Simulation summary

When holes in Tl2TiF6 (space group P-3m1) is calculated with HSE06+SOC, the highest power factor over relaxation time (300 K) is 16 ×10¹⁰ W/(m K² s), the highest power factor over relaxation time (600 K) is 35 ×10¹⁰ W/(m K² s) and the highest power factor over relaxation time (900 K) is 43 ×10¹⁰ W/(m K² s). We ran r²SCAN on Cd₃SeS₂ (space group #71) and found that its shear modulus is 37 GPa and its Young's modulus is 95 GPa. We ran r²SCAN on CaLaAuGa (space group F-43m) and found that its lowest optical phonon at the zone centre (negative if imaginary) is 58.57 cm⁻¹. We ran r²SCAN on Zn₂NCl (space group #33) (remark: has imaginary modes) and found that its static permittivity is 18.1. When ZnRuLa₃ (space group #2) is calculated with r²SCAN, the nearest neighbours (Zn–Zn) is 2.66 Å and the nearest neighbours (La–Ru) is 2.72 Å. We ran r2SCANh on FeBiSiO₅ (space group #9) and found that its net moment is 0.00 μB/atom. We ran r²SCAN on SnGaAuPdBa (space group #129) and found that its reflectance (450 nm) is 51 %, its reflectance (550 nm) is 61 %, its reflectance (633 nm) is 64 % and its reflectance (650 nm) is 65 %. When LiBaB3S6 (space group Cc) is calculated with r²SCAN (remark: signs depend on the cell's orientation), the ions' part of the Pockels coefficient (r62) is -0.62 pm/V, the ions' part of the Pockels coefficient (r21) is -0.50 pm/V, the ions' part of the Pockels coefficient (r11) is 0.15 pm/V, the ions' part of the Pockels coefficient (r42) is 0.10 pm/V, the ions' part of the Pockels coefficient (r33) is -0.17 pm/V and the ions' part of the Pockels coefficient (r23) is 0.29 pm/V. When InNbCl6 (space group C2/m) is calculated with r2SCAN+rVV10, the electron density of states mass is 8.7 m_e, the effective density of conduction states at 300 K is 6.4e+20 per cm³, the distance to the next conduction band is 0.00 eV, the hole mass is 1.0 m_e, the hole density of states mass is 2.7 m_e and the effective density of valence states at 300 K is 1.1e+20 per cm³. We ran r²SCAN on AuCa₂Sr₃ (space group #71) and found that its colour CIELAB (L*) is 86, its colour CIELAB (a*) is 2, its colour CIELAB (b*) is 7 and its colour CIELAB (C*) is 7. We ran r2SCAN with HSE06 band edges on fluorine replacing oxygen in beta-Al₂SrO₄ (space group #173) (growth environment most conducive to this defect, lattice site 6c (0.09, 0.37, 0.51)) and found that its formation energy with Fermi level at valence band top (charge +1) is -2.96 eV and its formation energy with Fermi level at valence band top (charge -1) is 6.95 eV. We ran r2SCAN+rVV10 on LaPuNBr3 (space group C2/m) and found that its quadrupole coupling size (N) is 1.01 MHz and its highest NQR line (N) is 0.953 MHz. When AlZnIr₂Co₂Hf₂ (space group #115) is calculated with r²SCAN, the bulk modulus is 191 GPa. When HgAu₂SiS₃Te (space group #8) is calculated with GGA-PBEsol (remark: doubtful: it relaxed to a cell whose proportions differ from the given one's by over 8%; without LO-TO splitting), the top optical phonon is 496 cm-1. We ran r2SCAN+rVV10 on ZnCuRu₂ (space group #99) and found that its density of states within about 0.2 eV of the Fermi level is 0.472 states/eV per atom, its mean Fermi velocity is 4.657 10⁵ m/s, its shear modulus (Hill average) is 110.4 GPa, its Young's modulus (Hill average) is 282.9 GPa, its elastic constant C11 is 388.9 GPa and its elastic constant C12 is 115.8 GPa. When aluminum replacing silicon (next to 3 Hf, 1 Si and 5 Ti) in Ti₃Hf₂Si₄ (space group #14) (6.25% Al-doped) is calculated with r2SCAN+SOC, the density of states within about 0.4 eV of the Fermi level is 0.591 states/eV per atom. When MoAlO₄ (space group #12) is calculated with r2SCAN with independent particles and G0W0's gap, where absorption reaches 1 per μm (remark: by direct transitions alone, 0.18 eV above the indirect gap), the photon energy at which absorption reaches 1 per μm is 2.48 eV. When In₅TaZr₆ (space group #65) is calculated with r²SCAN, the plasma frequency is 2.55 eV, the rms Fermi velocity is 2.97 ×10⁵ m/s, the resistivity times mean free path is 24.4 ×10⁻¹⁶ Ω m², the lowest plasma frequency is 2.16 eV, the highest plasma frequency is 2.77 eV and the resistivity times mean free path along best axis is 21.1 ×10⁻¹⁶ Ω m². We ran r²SCAN on Ni₂SrAsP (space group #107) and found that its states at the Fermi level per eV per atom of its element (Sr 4d) is 0.38, its states at the Fermi level per eV per atom of its element (Ni 3d) is 0.73, its states at the Fermi level per eV per atom of its element (As 4s) is 0.033, its states at the Fermi level per eV per atom of its element (As 4p) is 0.50 and its states at the Fermi level per eV per atom of its element (P 3p) is 0.49. When SmPm₂K₃Te₆ (space group #12) is calculated with r2SCAN+rVV10, the mean electron mass is 0.48 m_e. When Fm-3m PbS(110) on Pm-3m BaZrO3(110), fit 2 is calculated with r2SCAN+rVV10, the work of separation is 1.11 J/m², the shortest distance across is 2.24 Å and the interface dipole is -0.184 eV. When GaRu₃Sc₃Ge₂ (space group #189) is calculated with r²SCAN, the states at the Fermi level per eV per atom of its element (Sc 3d) is 0.38, the states at the Fermi level per eV per atom of its element (Ru 4d) is 0.46, the states at the Fermi level per eV per atom of its element (Ga 4s) is 0.017, the states at the Fermi level per eV per atom of its element (Ga 4p) is 0.19, the states at the Fermi level per eV per atom of its element (Ge 4s) is 0.006 and the states at the Fermi level per eV per atom of its element (Ge 4p) is 0.34. We ran r2SCAN+U on CrZnLa₂O₆ (space group #2) and found that its elastic constant (C11) is 235 GPa, its elastic constant (C12) is 134 GPa, its elastic constant (C13) is 135 GPa, its elastic constant (C22) is 233 GPa, its elastic constant (C23) is 133 GPa and its elastic constant (C33) is 273 GPa. We ran r²SCAN on Y3InO6 (space group Ia-3) and found that its net moment is 0.00 μB/atom.